| crystal | symmetry | system | theory | result | expt. |
|---|---|---|---|---|---|
| VMn2NiP2 | Pmc21, #26 | - | r²SCAN | orbital-resolved DOS at E_F for V 3d (eV⁻¹ per V atom) 0.23; orbital-resolved DOS at E_F for Mn 3d (eV⁻¹ per Mn atom) 0.21; orbital-resolved DOS at E_F for Ni 3d (eV⁻¹ per Ni atom) 0.069; orbital-resolved DOS at E_F for P 3p (eV⁻¹ per P atom) 0.029 | - |
| RhPt2Sn | P4/mmm, #123 | ε_[110] = -2.4%, uniaxial | optB88-vdW | computed E_gap 0.00 eV | - |
| SrMg3Cu2 | P6/mmm, #191 | - | r²SCAN | shear modulus 20.9 GPa; Young modulus 54.5 GPa; Poisson ratio 0.30; ρ_calc 3.64 g cm⁻³; B 45.6 GPa; elastic anisotropy index Aᵁ 0.37 | - |
| Ag2TaV2S6 | P-1, #2 | - | r²SCAN | elastic constant C44 10.9 GPa; elastic constant C55 8.9 GPa; elastic constant C66 43.8 GPa; elastic constant C14 6.1 GPa; elastic constant C15 -3.1 GPa; elastic constant C16 7.3 GPa | - |
| Y4CuO7 | C2/m, #12 | - | HSE | computed smallest direct band-gap energy E_g,dir 3.65 eV | - |
| Pd4Ni | I4/m, #87 | - | PBEsol+DMFT | largest lasting magnetic moment of any d shell in the paramagnetic regime 0.789 μ_B; largest unscreened (instantaneous) d-shell local moment 1.056 μ_B | - |
| Fr3Rb2AtO6 | C2/m | - | r²SCAN shifted to the HSE06 gap | long-wavelength limit of the optical refractive index n_∞ 1.86; electronic part of the relative permittivity (ε_el) 3.47; n at 589 nm 1.93; optical birefringence (λ → ∞) 0.029; double refraction for 589 nm light 0.048; threshold energy for direct absorption of 1 per micrometer 2.86 eV | - |
| La5RhZn2 | Pbam | - | r²SCAN | real part of the dielectric function at 633 nm -6.0; Im(ε) at 633 nm 19 | - |
| TaMo7 | Pmmm, #47 | - | r²SCAN | electronic DOS at the Fermi energy 0.49 per eV per atom | - |
| Rb2PtNp3O12 | R-3m, #166 | - | r²SCAN | density-of-states mass of conduction electrons 2.0 m_e; CB effective density of states at 300 K 6.9e+19 cm⁻³; E(next same-spin CB) − E(lowest CB) 0.09 eV; separation between the spin-up and spin-down conduction band minima 0.07 eV; hole mass 2.4 m_e; hole density-of-states effective mass 1.8 m_e | - |
| Sr2ZnTeO6 (001) surface | C2/m, #12 | half a layer of Zn termination above O | r²SCAN | surface relaxation Δz of the outer Zn atoms (relative to the slab center, outward positive) -0.68 Å | - |
| Rb2MgSnCl6 | Fm-3m, #225 | - | r²SCAN+rVV10 | shortest Mg–Cl bond length 2.48 Å; shortest Sn–Cl bond length 2.76 Å; shortest Rb–Cl bond length 3.71 Å | - |
| Sn3S5Se | P31m | - | PET-OMAD-S+D3(BJ) (machine-learned potential) | lowest Γ-point phonon frequency excluding acoustic modes (imaginary reported as negative) 61.29 cm⁻¹ | - |
| ordered In0.5Ga0.5As0.75Sb0.25 | Cmm2, #35 | - | GGA-PBEsol | ω_max(Γ) of the simulation cell 231.2 cm⁻¹ | - |
| TiTaMnFe | P4mm, #99 | - | r²SCAN | μ_0M_s 0.033 T; electron spin polarisation at ε_F 32 % | - |
| rock-salt MgSe | - | Mg-site Cr, substituted fraction x = 1/16 | mBJ | computed largest E_g near the Fermi energy 1.692 eV; computed electronic gap between occupied and empty levels 0.000 eV | undoped MgSe (zincblende, F-43m): band gap 4.0 eV |